Simulation summary

LiNiPd₂ (space group #10) by r²SCAN → maximum atomic magnetic moment μ_max 0.92 μ_B, saturation magnetisation μ_0M_s 0.00 T, spin polarization ratio at the Fermi energy (absolute value) 0.0 %, energy advantage of parallel spin alignment over the best alternative arrangement -6 meV per magnetic atom
zirconium trichloride (ZrCl₃) (space group #193) by r²SCAN+rVV10 → maximum atomic magnetic moment μ_max 0.07 μ_B, saturation magnetisation μ_0M_s 0.01 T, spin polarization ratio at the Fermi energy (absolute value) 4 %
Ca₂₆CuS₂₇ (space group #139) by r²SCAN (remark: the magnetic order is undecided) → maximum atomic magnetic moment μ_max 0.47 μ_B, saturation magnetisation μ_0M_s 0.01 T
Ba₂FeInO₅ (space group #74) by r²SCAN+U → maximum atomic magnetic moment μ_max 3.65 μ_B, saturation magnetisation μ_0M_s 0.00 T, energy advantage of parallel spin alignment over the best alternative arrangement -191 meV per magnetic atom